Computed values

Cd4MgSe2Te3 (space group R3m, rhombohedral) by DFT-LDA (remark: doubtful: the gap is so narrow that the bands may be inverted) -> hole mass (harmonic mean over directions) 0.156 m_e
Pd3Sr2As3 (space group Immm, orthorhombic) by r²SCAN (remark: metallic, and in good metals electrons carry most of the heat) -> bulk over shear modulus 2.26, longitudinal sound speed 4.35 km/s, transverse sound speed 2.30 km/s, mean sound speed 2.57 km/s, Debye temperature 276 K, minimum lattice thermal conductivity 0.65 W/(m K)
LiAt (space group Fm-3m, cubic) by r2SCAN+rVV10 -> bulk modulus 20 GPa
Ni5Si2 (space group Cccm, orthorhombic) by r²SCAN -> colour CIELAB (L*) 81, colour CIELAB (a*) -2, colour CIELAB (b*) 8, colour CIELAB (C*) 8
CaAl2O4 (space group P21/m) by GW (G0W0 from r2SCAN) -> calculated band gap 8.22 eV
CaLaN (space group P4/nmm) by r2SCAN+rVV10 -> site moments (Ca) 0.04 μB
alpha-KHF2 (space group I4/mcm) by r2SCAN+D4 -> formation energy -2.45 eV per atom; vs measured: formation enthalpy -221.72 kcal/mol (α, 298 K)
Al9Ir3Sr2 (space group Cmcm, orthorhombic) by r²SCAN -> states at the Fermi level 0.28 per eV per atom
UThNa2Se4 (space group P2/m, monoclinic) by HSE -> calculated band gap 0.00 eV
wurtzite CuH, conduction electrons by HSE06 + spin-orbit coupling -> highest power factor over relaxation time (300 K) 9.3 ×10¹⁰ W/(m K² s), highest power factor over relaxation time (600 K) 26 ×10¹⁰ W/(m K² s), highest power factor over relaxation time (900 K) 52 ×10¹⁰ W/(m K² s)
BaGeSiS4 (space group P21/m, monoclinic), point defect As_{Ge}, in the growth that favours it most by r2SCAN+rVV10 with HSE06 band edges (remark: further charges may be stable) -> formation energy with Fermi level at valence band top (charge +1) -0.36 eV, formation energy with Fermi level at valence band top (charge 0) 1.62 eV, formation energy with Fermi level at valence band top (charge -1) 3.54 eV
ZrWO4 (space group I41/amd), at 300 K by r2SCAN+U -> lattice thermal conductivity within one 100 nm grain (a) 10 W/(m K), lattice thermal conductivity within one 100 nm grain (b) 10 W/(m K), lattice thermal conductivity within one 100 nm grain (c) 10 W/(m K)